DFT results

Crystal & Space group & Functional & Result \\
\hline
Cs2Na2NpSe4 & C2/m & r2SCAN+rVV10 & nearest neighbours (Na–Se) 2.74 Å; nearest neighbours (Np–Se) 2.85 Å; nearest neighbours (Cs–Se) 3.59 Å \\
Ir₂Hf₃Sc & Pmc2₁ & r2SCAN meta-GGA & nearest neighbours (Hf–Ir) 2.63 Å; nearest neighbours (Sc–Ir) 2.66 Å \\
Zn₉Co₂Sr & I4₁/amd & r2SCAN meta-GGA & nearest neighbours (Co–Zn) 2.48 Å; nearest neighbours (Sr–Zn) 3.31 Å \\
C₁₇H₁₆ClN₂O₂P & P-1 & r2SCAN+rVV10 & nearest neighbours (H–N) 1.02 Å; nearest neighbours (C–H) 1.08 Å; nearest neighbours (C–N) 1.32 Å; nearest neighbours (C–C) 1.37 Å; nearest neighbours (P–O) 1.51 Å; nearest neighbours (C–Cl) 1.72 Å \\
PtZr₂Sc & Immm & r2SCAN meta-GGA & nearest neighbours (Zr–Pt) 2.86 Å; nearest neighbours (Sc–Pt) 2.93 Å \\
TiTaCuAu & P4mm & r2SCAN meta-GGA & nearest neighbours (Ta–Cu) 2.67 Å; nearest neighbours (Cu–Au) 2.70 Å; nearest neighbours (Ti–Au) 2.73 Å \\
InPtSc & Pnma & r2SCAN meta-GGA & nearest neighbours (Pt–In) 2.68 Å; nearest neighbours (Sc–Pt) 2.74 Å \\
BiYCa₂O₆ & R3 & r2SCAN meta-GGA & nearest neighbours (Bi–O) 2.10 Å; nearest neighbours (Y–O) 2.20 Å; nearest neighbours (Ca–O) 2.32 Å \\
LaHf2Rh2 & I4/mmm & r2SCAN meta-GGA & nearest neighbours (Hf–Rh) 2.65 Å; nearest neighbours (La–Rh) 3.46 Å \\
Ga₃K₂ & I4/mmm & r2SCAN meta-GGA & nearest neighbours (Ga–Ga) 2.51 Å; nearest neighbours (K–K) 3.21 Å; nearest neighbours (K–Ga) 3.46 Å \\
RhZnMgO₄ & Imma & r2SCAN meta-GGA & nearest neighbours (Zn–O) 1.93 Å; nearest neighbours (Rh–O) 1.97 Å; nearest neighbours (Mg–O) 2.05 Å \\
CsK2PuF6 & R3 & r2SCAN meta-GGA & nearest neighbours (Pu–F) 2.29 Å; nearest neighbours (K–F) 2.57 Å; nearest neighbours (Cs–F) 2.89 Å \\
C24H18Cl4N2O8 & P-1 & r2SCAN+rVV10 & nearest neighbours (H–O) 1.03 Å; nearest neighbours (H–N) 1.04 Å; nearest neighbours (C–H) 1.08 Å; nearest neighbours (C–O) 1.22 Å; nearest neighbours (C–C) 1.36 Å; nearest neighbours (C–Cl) 1.72 Å \\
Rh₃Hf₂Mg & P4/mmm & r2SCAN meta-GGA & nearest neighbours (Hf–Rh) 2.72 Å; nearest neighbours (Mg–Rh) 2.81 Å \\
GaCo₃Y₂ & P6₃/mmc & r2SCAN meta-GGA & nearest neighbours (Co–Co) 2.48 Å; nearest neighbours (Co–Ga) 2.66 Å; nearest neighbours (Y–Co) 3.01 Å \\
CsLu(SeO4)2 & P-3 & r2SCAN meta-GGA & nearest neighbours (Se–O) 1.62 Å; nearest neighbours (Lu–O) 2.19 Å; nearest neighbours (Cs–O) 3.25 Å \\